Calculated properties

- Ca2CuO2F2 [I4/mmm]: r2SCAN average frequency weighted by the Ca partial VDOS 220 cm⁻¹, average frequency weighted by the Cu partial VDOS 229 cm⁻¹, average frequency weighted by the O partial VDOS 372 cm⁻¹, average frequency weighted by the F partial VDOS 270 cm⁻¹
- FeTi3S6 [P-31c]: r2SCAN average frequency weighted by the Fe partial VDOS 114 cm⁻¹, average frequency weighted by the Ti partial VDOS 197 cm⁻¹, average frequency weighted by the S partial VDOS 255 cm⁻¹
- Al2GeBr8 [C2/m, monoclinic]: r²SCAN+rVV10 average frequency weighted by the Al partial VDOS 336 cm⁻¹, average frequency weighted by the Ge partial VDOS 108 cm⁻¹, average frequency weighted by the Br partial VDOS 100 cm⁻¹
- Ca2MgBiN [P4/mmm, tetragonal]: r2SCAN average phonon frequency 209 cm⁻¹, first-moment Debye temperature 401 K, maximum phonon gap 0 cm⁻¹, energy of zero-point lattice vibrations 38.9 meV atom⁻¹, cV(298 K) 0.344 J/(g K)
- TlPO3 [P21/c]: r2SCAN average frequency weighted by the Tl partial VDOS 43 cm⁻¹, average frequency weighted by the P partial VDOS 617 cm⁻¹, average frequency weighted by the O partial VDOS 495 cm⁻¹
- Rb2NaMnF6 [I4/mmm, tetragonal]: r²SCAN+U average frequency weighted by the Rb partial VDOS 88 cm⁻¹, average frequency weighted by the Na partial VDOS 214 cm⁻¹, average frequency weighted by the Mn partial VDOS 307 cm⁻¹, average frequency weighted by the F partial VDOS 253 cm⁻¹
- BaSm2S4 [Pnma, orthorhombic]: r²SCAN+rVV10 average frequency weighted by the Ba partial VDOS 91 cm⁻¹, average frequency weighted by the Sm partial VDOS 109 cm⁻¹, average frequency weighted by the S partial VDOS 218 cm⁻¹
- cobalt(II) niobate [Pbcn, orthorhombic]: r²SCAN+U average frequency weighted by the Co partial VDOS 196 cm⁻¹, average frequency weighted by the Nb partial VDOS 250 cm⁻¹, average frequency weighted by the O partial VDOS 443 cm⁻¹
- Ba2Zn2Ga2Cr7Sn2O22 [P-3m1]: r²SCAN+U average frequency weighted by the Ba partial VDOS 93 cm⁻¹, average frequency weighted by the Zn partial VDOS 189 cm⁻¹, average frequency weighted by the Ga partial VDOS 255 cm⁻¹, average frequency weighted by the Cr partial VDOS 331 cm⁻¹, average frequency weighted by the Sn partial VDOS 206 cm⁻¹, average frequency weighted by the O partial VDOS 461 cm⁻¹
- K6IBr5 [C2/m, monoclinic]: r²SCAN+rVV10 average frequency weighted by the K partial VDOS 112 cm⁻¹, average frequency weighted by the I partial VDOS 64 cm⁻¹, average frequency weighted by the Br partial VDOS 75 cm⁻¹
- Sr3Bi2Se6 [R-3m, rhombohedral]: r²SCAN+rVV10 average frequency weighted by the Sr partial VDOS 122 cm⁻¹, average frequency weighted by the Bi partial VDOS 70 cm⁻¹, average frequency weighted by the Se partial VDOS 122 cm⁻¹
- SrCu3Sn4O12 [Im-3, cubic]: r2SCAN average frequency weighted by the Sr partial VDOS 149 cm⁻¹, average frequency weighted by the Cu partial VDOS 211 cm⁻¹, average frequency weighted by the Sn partial VDOS 214 cm⁻¹, average frequency weighted by the O partial VDOS 446 cm⁻¹
- ScCoC2 [P4/nmm, tetragonal]: r2SCAN average frequency weighted by the Sc partial VDOS 248 cm⁻¹, average frequency weighted by the Co partial VDOS 265 cm⁻¹, average frequency weighted by the C partial VDOS 589 cm⁻¹
- BaCu(CO3)F2 [Pbcm, orthorhombic]: r2SCAN average frequency weighted by the Ba partial VDOS 91 cm⁻¹, average frequency weighted by the Cu partial VDOS 211 cm⁻¹, average frequency weighted by the C partial VDOS 1014 cm⁻¹, average frequency weighted by the O partial VDOS 525 cm⁻¹, average frequency weighted by the F partial VDOS 248 cm⁻¹
- CsMgPO4 [P21/c]: r2SCAN average frequency weighted by the Cs partial VDOS 56 cm⁻¹, average frequency weighted by the Mg partial VDOS 374 cm⁻¹, average frequency weighted by the P partial VDOS 647 cm⁻¹, average frequency weighted by the O partial VDOS 485 cm⁻¹
- ordered BeSe0.5S0.5 [P-4m2, tetragonal]: r2SCAN average frequency weighted by the Be partial VDOS 493 cm⁻¹, average frequency weighted by the Se partial VDOS 179 cm⁻¹, average frequency weighted by the S partial VDOS 287 cm⁻¹